First-principles data

MoInO4 (space group Cmmm) by r²SCAN -> unit-cell volume 144.4 Å³, number of formula units Z 2
YGaO3 (space group R3c) by MACE-MPA-0 (machine-learned potential) -> unit-cell volume (hexagonal axes) 352.9 Å³, number of atoms in the cell 30
Ni5InAs (space group P4/mmm) by r²SCAN -> unit-cell volume (7 atoms) 89.53 Å³
PdSeS (space group Pca21) by vdW-DF3-opt2 -> unit-cell volume 242.2 Å³, number of formula units Z 4, volume per atom 20.18 Å³
Ca3PtCu (space group P21/m) by GGA-PBEsol -> unit-cell volume 244.5 Å³, number of formula units Z 2, volume per atom 24.45 Å³
K2NiF4-type rubidium tetrafluoromanganate(II) by LDA -> unit-cell volume 229.9 Å³, number of formula units Z 2
ZrIn (space group P4/mmm) by r²SCAN -> unit-cell volume (2 atoms) 43.90 Å³
tetragonal PbTiO3 (space group P4mm) by PET-OMat-S+D3(BJ) (machine-learned potential) -> unit-cell volume (5 atoms) 64.47 Å³
Sc3Au2Zn3 (space group P-62m) by PET-OMAD-S (machine-learned potential) -> unit-cell volume (Z = 1) 146.6 Å³
Cd3ZnS2Se2 (space group P3m1) by r²SCAN -> unit-cell volume (8 atoms) 204.9 Å³
hcp technetium (space group P63/mmc) by GGA-PBE -> unit-cell volume 28.81 Å³, number of atoms in the cell 2, volume per atom 14.41 Å³
CaVHO2 (space group P4/mmm) by HSE -> unit-cell volume 52.65 Å³, number of atoms in the cell 5, volume per atom 10.53 Å³
BaSnTe (space group P-6m2) by r²SCAN -> unit-cell volume 109.9 Å³, number of atoms in the cell 3
InB5As2Sb4 (space group P3m1) by PET-MAD-S 1.6 (machine-learned potential) -> unit-cell volume 224.9 Å³, number of atoms in the cell 12, volume per atom 18.74 Å³
TiVB2 (space group Pmma) by GGA-PBEsol -> unit-cell volume (8 atoms) 76.64 Å³
SrZnO2 (strontium zinc oxide) (space group Cmcm) by rigid-ion Morse (force field) -> unit-cell volume 223.2 Å³, number of formula units Z 4